## trigonal Ga6As5Sb (P3m1, trigonal)
GGA-PBEsol results
unit cell volume (Z = 1): 283.6 Å³

## Mo4S3Se5 (P3m1)
DFT-LDA results
unit cell volume: 222.0 Å³
number of atoms in the cell: 12